{"formula": "CsCl-type ruthenium monosilicide", "xc": "r²SCAN", "incompressibility [GPa]": 281}
{"formula": "rhombohedral Bi2GeTe4", "sg": "R-3m, no. 166", "xc": "r2SCAN+rVV10", "formation energy per atom [eV/atom]": -0.20, "measured": "formation enthalpy = -114 kJ/mol"}
{"formula": "orthorhombic Ag2SnTe2Se", "sg": "Cmc21, no. 36", "case": "zinc at an interstitial site (Zn_{i})", "xc": "the study of a defect (r2SCAN+rVV10, against HSE06's band edges)", "E_f(defect) at EF = (EV + EC)/2 for the most favorable chemical potentials [eV]": 1.65, "interstitial formation energy at mid-gap (elemental reference) [eV]": 0.30}
{"formula": "monoclinic Ni2InS3", "sg": "Pc, no. 7", "xc": "r²SCAN", "mean Bader charge on nickel atoms [e]": 0.65, "mean Bader charge on indium atoms [e]": 1.28, "mean Bader charge on sulfur atoms [e]": -0.86}
{"formula": "monoclinic Sr7CaCo3Fe5O24", "sg": "Cm, no. 8", "xc": "r2SCAN+U", "density [g/cm^3]": 5.47}
{"formula": "monoclinic Au4Cu3In", "sg": "C2/m, no. 12", "xc": "optB86b-vdW", "DOS near EF (about ±0.4 eV) [states/eV per atom]": 0.310}
{"formula": "trigonal AgNiScF6", "sg": "P-31c, no. 163", "xc": "r2SCAN+U and HSE06", "electronic part of the relative permittivity (εel)": 2.30, "ε0 − ε∞": 4.15, "refractive index": 1.52, "optical birefringence": 0.048, "R (below Eg)": 0.042, "αel [Å³ per formula unit]": 9.21}
{"formula": "TiAl-ended antiperovskite-structured Ti3AlC(111) with a W(110) overlayer", "xc": "r2SCAN+rVV10", "interfacial work of separation [J m⁻²]": 5.67, "metal–substrate work of adhesion Wa (not exceeding 2σ_metal) [J m⁻²]": 5.67, "equilibrium wetting angle θeq [°]": 63, "separation between the metal and substrate slabs [Å]": 2.27}
{"formula": "RuIrO5", "sg": "P21/c", "xc": "r2SCAN+U+rVV10", "formation energy per atom [eV/atom]": -0.82}
{"formula": "amorphous Ge19Te44S37", "xc": "r2SCAN+rVV10", "remark": "a learned potential made the glass; the alloy has partly unmixed; its conductivities tend to be high", "Cahill-Watson-Pohl minimum thermal conductivity at T = 300 K [W/(m K)]": 0.27, "Cahill–Pohl κ_min in the high-temperature limit [W/(m K)]": 0.27, "longitudinal acoustic (LA) sound velocity vLA [km/s]": 2.32, "transverse sound velocity [km/s]": 1.27}
{"formula": "tetragonal HfTi2Pt4Sb4", "sg": "I-42m, no. 121", "xc": "r²SCAN", "VB1–VB2 splitting [eV]": 0.00}
{"formula": "tetragonal magnesium germanium nitride", "sg": "I-42d, no. 122", "case": "electron transport", "xc": "HSE06 with spin–orbit coupling", "(S²σ/τ)_max at T = 300 K [×10¹⁰ W/(m K² s)]": 2.1, "(S²σ/τ)_max at T = 600 K [×10¹⁰ W/(m K² s)]": 5.7, "(S²σ/τ)_max at T = 900 K [×10¹⁰ W/(m K² s)]": 10}
{"formula": "rhombohedral KAmS2", "sg": "R-3m, no. 166", "xc": "r2SCAN+rVV10", "unscreened intraband plasma energy [eV]": 1.44, "smallest eigenvalue of the unscreened plasma frequency tensor [eV]": 0.38, "lowest plasmon energy ħω_pl [eV]": 0.96, "width of the transparent window on the high-energy side of the plasmon [eV]": 0.00, "solar-weighted absorptance of an optically thick sample [%]": 82, "visible light transmittance of a 10 nm film [%]": 70}
{"formula": "rhombohedral HgZnS2", "sg": "R3m, no. 160", "xc": "r²SCAN", "shear modulus G [GPa]": 22.0, "Young's modulus (Y) [GPa]": 59.4, "Poisson's ratio (μ)": 0.35, "density [g/cm^3]": 6.06, "bulk modulus −V(∂P/∂V) [GPa]": 65.6, "universal anisotropy index A^U": 1.1}
{"formula": "orthorhombic Cu4Ge3SiO12", "sg": "Pmm2, no. 25", "xc": "r2SCAN+rVV10", "elastic constant C11 [GPa]": 351, "elastic constant C12 [GPa]": 30.1, "elastic constant C13 [GPa]": 38.4, "elastic constant C22 [GPa]": 48.7, "elastic constant C23 [GPa]": 43.4, "elastic constant C33 [GPa]": 72.3}
{"formula": "tetragonal Rh4InGa3", "sg": "I4/mmm, no. 139", "xc": "r²SCAN", "⟨V_Bader⟩(Rh) [Å3]": 16.7, "⟨V_Bader⟩(In) [Å3]": 13.8, "⟨V_Bader⟩(Ga) [Å3]": 11.3}
{"formula": "rhombohedral Hf6O", "sg": "R-3, no. 148", "xc": "r²SCAN", "averaged Hf self-IFC [N/m]": 169, "averaged O self-IFC [N/m]": 155}
{"formula": "monoclinic PbGdF5", "sg": "C2/c, no. 15", "xc": "r²SCAN", "formation energy per atom [eV/atom]": -3.61}
{"formula": "tetragonal Sr2Cu2CoO2S2", "sg": "I4/mmm, no. 139", "xc": "r²SCAN", "hull distance [meV per atom]": 65, "atomization energy per atom [eV/atom]": 4.64, "density [g/cm^3]": 5.38}
{"formula": "Ba6RhPtAg", "sg": "P-31c", "xc": "r²SCAN", "Ba 5d contribution to N(EF) in states per eV per Ba atom": 0.54, "Rh 4d contribution to N(EF) in states per eV per Rh atom": 0.11, "Pt 5d contribution to N(EF) in states per eV per Pt atom": 0.041, "Ag 4d contribution to N(EF) in states per eV per Ag atom": 0.010}
{"formula": "orthorhombic BaYCuSe3", "sg": "Cmcm, no. 63", "case": "electron transport", "xc": "r2SCAN with spin–orbit coupling", "900 K Seebeck coefficient when doped to 1e+18 carriers per cubic centimeter [μV K⁻¹]": -576, "900 K Seebeck coefficient when doped to 1e+19 carriers per cubic centimeter [μV K⁻¹]": -381, "900 K Seebeck coefficient when doped to 1e+20 carriers per cubic centimeter [μV K⁻¹]": -193, "900 K Seebeck coefficient when doped to 1e+21 carriers per cubic centimeter [μV K⁻¹]": -60}
{"formula": "P21212 Pd7Se4(100) on Fm-3m ZrN(100)", "xc": "r2SCAN+rVV10", "interfacial work of separation [J m⁻²]": 2.34, "shortest distance across the interface [Å]": 2.03, "contact potential Vc [eV]": 2.87}
{"formula": "Ca3WO6", "sg": "P21/c", "case": "W on Ca's site, site 2a at 0 0 0", "xc": "r2SCAN with HSE06 band edges", "number of singly occupied orbitals in the +4 charge state": 0.00, "number of singly occupied orbitals in the +3 charge state": 1, "number of singly occupied orbitals in the +2 charge state": 2, "number of singly occupied orbitals in the +1 charge state": 3, "number of singly occupied orbitals in the 0 charge state": 2, "number of singly occupied orbitals in the -1 charge state": 1}
{"formula": "KCaClBr2", "sg": "Cmcm", "xc": "PET-OMat-S (machine-learned potential)", "volume [Å³ per atom]": 32.0}
{"formula": "orthorhombic Ba2ScGeS5", "sg": "Cmc21, no. 36", "xc": "r2SCAN+rVV10", "shear modulus G [GPa]": 25.5, "Young's modulus (Y) [GPa]": 64.8, "Poisson's ratio (μ)": 0.27, "density [g/cm^3]": 4.03, "bulk modulus −V(∂P/∂V) [GPa]": 45.1, "universal anisotropy index A^U": 0.78}
{"formula": "monoclinic Fe5O7", "sg": "Cm, no. 8", "xc": "GW (G0W0 from HSE06)", "absolute energy difference between the majority- and minority-spin VBMs [eV]": 1.88, "absolute energy difference between the majority- and minority-spin CBMs [eV]": 0.08, "quasiparticle renormalization factor Z at the VBM": 0.66, "QP renormalization factor Z_CBM": 0.71}
{"formula": "Cs2Ga3(As3O10)(AsO4)2", "sg": "C2/c", "xc": "r²SCAN", "volume [Å³ per atom]": 15.4}
{"formula": "orthorhombic NbCo2B4", "sg": "Immm, no. 71", "xc": "HISS", "volume [Å³ per atom]": 8.1}
{"formula": "tetragonal Ag2CdSiS4", "sg": "I-42m, no. 121", "xc": "r²SCAN", "static dielectric constant": 8.9}
{"formula": "AgAsSe2", "sg": "R-3m", "xc": "r2SCAN with spin–orbit coupling", "remark": "The undoped crystal's own electrons and holes change the coefficient by 10 μV/K or more up to 10¹⁹ per cm³ at 300 K, up to 10²⁰ at 600 K and up to 10²⁰ at 900 K, and the second set's often at heavier doping and lower temperature too. Those values, of which some even have their sign reversed, hang on the gap, and on giving electrons and holes the same relaxation time. r2SCAN usually makes a gap too narrow. HSE06 gives these bands a gap of 0.36 eV", "300 K conductivity-to-relaxation-time ratio (undoped) [×10¹⁸ per Ω m s]": 1.0, "600 K conductivity-to-relaxation-time ratio (undoped) [×10¹⁸ per Ω m s]": 9.2, "900 K conductivity-to-relaxation-time ratio (undoped) [×10¹⁸ per Ω m s]": 25}
{"formula": "hexagonal LaMgAg", "sg": "P-62m, no. 189", "xc": "r²SCAN", "La 5d contribution to N(EF) in states per eV per La atom": 1.76, "La 4f contribution to N(EF) in states per eV per La atom": 0.20, "Ag 4d contribution to N(EF) in states per eV per Ag atom": 0.053}
{"formula": "ZrMg2Ga", "sg": "I4/mmm", "case": "on the lattice of ZrIn2Ga", "xc": "HSE06", "calculated band gap [eV]": 0.00}